Simulation summary

crystal & symmetry & theory & result \\
\hline
Ni$_9$Al$_2$Te & P4/mmm & DFT (r2SCAN) & distance between the nearest nickel and aluminum atoms 2.47 Å; shortest Ni–Ni bond length 2.49 Å; distance between the nearest nickel and tellurium atoms 2.54 Å \\
TlNpS$_2$Cl & P2$_1$/m & r2SCAN+rVV10 & distance between the nearest neptunium and chlorine atoms 2.59 Å; distance between the nearest neptunium and sulfur atoms 2.66 Å; distance between the nearest thallium and sulfur atoms 3.19 Å \\
Hf$_4$C$_2$TeS & P$\bar{6}$m2 & DFT (r2SCAN) & distance between the nearest hafnium and carbon atoms 2.30 Å; distance between the nearest hafnium and sulfur atoms 2.68 Å; distance between the nearest hafnium and tellurium atoms 2.93 Å \\
Li$_2$CuFeO$_4$ & P2/m & r2SCAN+U & distance between the nearest copper and oxygen atoms 2.01 Å; distance between the nearest iron and oxygen atoms 2.03 Å; distance between the nearest lithium and oxygen atoms 2.11 Å \\
HfTiMoAl & P4mm & DFT (r2SCAN) & distance between the nearest titanium and molybdenum atoms 2.73 Å; distance between the nearest titanium and aluminum atoms 2.81 Å; distance between the nearest hafnium and molybdenum atoms 2.83 Å \\
LiMoO$_2$ & R$\bar{3}$m & r2SCAN+U & distance between the nearest molybdenum and oxygen atoms 2.14 Å; distance between the nearest lithium and oxygen atoms 2.19 Å \\
Tl$_2$AuInBr$_6$ & P1 & r2SCAN+rVV10 & distance between the nearest gold and bromine atoms 2.43 Å; distance between the nearest indium and bromine atoms 2.59 Å; distance between the nearest thallium and gold atoms 3.13 Å \\
Fr$_2$MoF$_5$ & P4/mmm & r2SCAN+U & distance between the nearest molybdenum and fluorine atoms 2.05 Å; distance between the nearest francium and fluorine atoms 3.22 Å \\
NiSeO$_4$ & Cmcm & r2SCAN+U & distance between the nearest selenium and oxygen atoms 1.63 Å; distance between the nearest nickel and oxygen atoms 2.01 Å \\
Ti$_4$GeN$_3$ & P6$_3$/mmc & DFT (r2SCAN) & distance between the nearest titanium and nitrogen atoms 2.08 Å; distance between the nearest titanium and germanium atoms 2.71 Å \\
Rb$_4$I$_3$Cl & Cmmm & r2SCAN+rVV10 & distance between the nearest rubidium and chlorine atoms 3.41 Å; distance between the nearest rubidium and iodine atoms 3.57 Å \\
Rb$_4$FeS$_4$ & P4$_2$/nmc & r2SCAN+rVV10 & distance between the nearest iron and sulfur atoms 2.20 Å; distance between the nearest rubidium and sulfur atoms 3.34 Å \\
Pd14AgSn & P4/mmm & DFT (r2SCAN) & shortest Pd–Pd bond length 2.77 Å; distance between the nearest palladium and silver atoms 2.79 Å; distance between the nearest palladium and tin atoms 2.79 Å \\
W2RhIr5 & Amm2 & DFT (r2SCAN) & shortest Ir–Ir bond length 2.70 Å; distance between the nearest rhodium and iridium atoms 2.71 Å; distance between the nearest tungsten and iridium atoms 2.71 Å; distance between the nearest tungsten and rhodium atoms 2.71 Å \\
Ba2Co2PaO6 & R-3m & r2SCAN+U & distance between the nearest cobalt and oxygen atoms 1.91 Å; distance between the nearest protactinium and oxygen atoms 2.17 Å; distance between the nearest barium and oxygen atoms 2.82 Å \\
SrUBr$_6$ & C2/c & r2SCAN+rVV10 & distance between the nearest uranium and bromine atoms 2.77 Å; distance between the nearest strontium and bromine atoms 3.02 Å \\
C$_{16}$H$_{20}$Gd$_2$O$_{20}$S$_2$ & P$\bar{1}$ & r2SCAN+rVV10 & distance between the nearest hydrogen and oxygen atoms 0.97 Å; distance between the nearest hydrogen and carbon atoms 1.08 Å; distance between the nearest carbon and oxygen atoms 1.25 Å; shortest C–C bond length 1.39 Å; distance between the nearest oxygen and sulfur atoms 1.45 Å; distance between the nearest gadolinium and oxygen atoms 2.34 Å \\
NiV3O8 & C2 & r2SCAN+U & distance between the nearest vanadium and oxygen atoms 1.66 Å; distance between the nearest nickel and oxygen atoms 1.92 Å \\
Ca2AgIn8 & P4/mmm & DFT (r2SCAN) & distance between the nearest silver and indium atoms 2.87 Å; shortest In–In bond length 3.18 Å; distance between the nearest calcium and indium atoms 3.27 Å \\
Ba$_2$MgReN$_4$ & P2$_1$/m & DFT (r2SCAN) & distance between the nearest rhenium and nitrogen atoms 1.82 Å; distance between the nearest magnesium and nitrogen atoms 2.05 Å; distance between the nearest barium and nitrogen atoms 2.83 Å \\
La$_6$FePd$_2$ & P2$_1$/c & DFT (r2SCAN) & distance between the nearest lanthanum and iron atoms 2.60 Å; distance between the nearest lanthanum and palladium atoms 2.98 Å \\
CaY$_2$CuAu$_2$In$_3$ & Amm2 & DFT (r2SCAN) & distance between the nearest copper and indium atoms 2.70 Å; distance between the nearest gold and indium atoms 2.95 Å; distance between the nearest yttrium and gold atoms 3.02 Å; distance between the nearest calcium and gold atoms 3.07 Å \\
Ca$_2$MgAu$_4$Ga$_3$ & P$\bar{4}$m2 & DFT (r2SCAN) & distance between the nearest gold and gallium atoms 2.51 Å; distance between the nearest magnesium and gold atoms 2.68 Å; distance between the nearest calcium and gallium atoms 3.29 Å \\
PdTeSe3 & P-1 & r2SCAN+rVV10 & shortest Se–Se bond length 2.37 Å; distance between the nearest palladium and selenium atoms 2.44 Å; distance between the nearest tellurium and selenium atoms 2.58 Å \\
La3PuO7 & Cmcm & r2SCAN+U & distance between the nearest plutonium and oxygen atoms 2.11 Å; distance between the nearest lanthanum and oxygen atoms 2.35 Å \\
Ga5Sn4 & I4/mmm & DFT (r2SCAN) & shortest Ga–Ga bond length 3.01 Å; distance between the nearest gallium and tin atoms 3.01 Å \\
Cu$_2$HgGeTe$_2$Se$_2$ & C2 & r2SCAN+rVV10 & distance between the nearest copper and selenium atoms 2.39 Å; distance between the nearest germanium and selenium atoms 2.42 Å; distance between the nearest copper and tellurium atoms 2.56 Å; distance between the nearest mercury and selenium atoms 2.71 Å \\
MgAlON & Pca2$_1$ & DFT (r2SCAN) & distance between the nearest aluminum and oxygen atoms 1.85 Å; distance between the nearest aluminum and nitrogen atoms 1.87 Å; distance between the nearest magnesium and oxygen atoms 1.99 Å \\
BiAsSe3 & R3m & r2SCAN+rVV10 & distance between the nearest arsenic and selenium atoms 2.66 Å; distance between the nearest bismuth and selenium atoms 2.82 Å \\
Pt$_2$AuIn$_2$ & Immm & DFT (r2SCAN) & shortest Pt–Pt bond length 2.72 Å; distance between the nearest platinum and gold atoms 2.74 Å; distance between the nearest platinum and indium atoms 2.84 Å \\
CsKC4N6 & C2/c & DFT (r2SCAN) & distance between the nearest carbon and nitrogen atoms 1.17 Å; distance between the nearest potassium and nitrogen atoms 2.85 Å; distance between the nearest cesium and nitrogen atoms 3.15 Å \\
TlCl & Cmcm & r2SCAN+rVV10 & distance between the nearest thallium and chlorine atoms 2.97 Å \\